Simulation summary

With HSE06, we obtain for Cs4Na3LiSe4 in I-42m a calculated Eg of 3.11 eV. Calculations on p-type carriers in Ag2MgGeO4 in I-4, #82 with HSE06+SOC yield a 600 K Seebeck coefficient when doped to 1e+18 carriers per cubic centimeter of 814 μV K⁻¹, a 600 K Seebeck coefficient when doped to 1e+19 carriers per cubic centimeter of 616 μV K⁻¹, a 600 K Seebeck coefficient when doped to 1e+20 carriers per cubic centimeter of 418 μV K⁻¹ and a 600 K Seebeck coefficient when doped to 1e+21 carriers per cubic centimeter of 218 μV K⁻¹. With HSE06, we obtain for a random alloy of Hg0.5Mn0.5Se in F-43m a calculated Eg of 1.31 eV. Calculations on Cu7Ag in Fm-3m, #225 with r²SCAN yield a maximum phonon frequency of 265 cm-1, an average phonon frequency of 157 cm-1, a first-moment Debye temperature of 302 K, a maximum phonon gap width Δω_max of 0 cm-1, a zero-point vibrational energy (ZPVE) of 29.3 meV/atom and a constant-volume specific heat capacity at 298 K of 0.343 kJ/(kg K). With r²SCAN, we obtain for BaMg9Pt2 in I41/amd, #141 a hyperbolic spectral bandwidth Δ(ħω) of 0.00 eV and an average interband contribution to Im(ε) in the 800–2500 nm range of 51. Calculations on FeSi-type ZrSb(100) surface with r2SCAN+rVV10 yield an E_vac − EF of 4.10 eV. With r2SCAN+DMFT at 600 K, paramagnetic, we obtain for CoCrO4 in Cmcm (double counting: following, bands: r2scan, kelvin: 600) a band gap of the paramagnetic state from DMFT of 1.77 eV, a max. long-lived local moment mz (DMFT, PM phase) of 2.78 μ_B and a largest unscreened (instantaneous) local moment along one axis within DMFT of 2.83 μ_B. With r2SCAN+rVV10, we obtain for Y3Bi2Se in P-3m1, #164 a DOS at EF of 0.28 per eV per atom. With HSE06+SOC, we obtain for Sr2CaBi2 in P-3m1, #164 an intrinsic S at room temperature of -196 μV K⁻¹, an intrinsic S at 600 K of -121 μV K⁻¹ and an intrinsic S at 900 K of -95 μV K⁻¹. With r²SCAN, we obtain for CaB2C6 in P6/mmm, #191 a mass density of 2.15 g/cm^3, an energy above the lowest-energy combination of other phases of 34 meV/atom, an atomisation energy per atom of 6.90 eV per atom and a N(EF) of 0.04 per eV per atom. With DD-RSH-CAM with spin-orbit coupling, we obtain for MgAlRhO4 in Imma, #74 a calculated Eg of 5.32 eV. Calculations on Sn2GePb7 in R3m, #160 with WC (remark: doubtful: it includes the strain energy of another functional's geometry) yield a ΔHf of 0.28 eV per atom.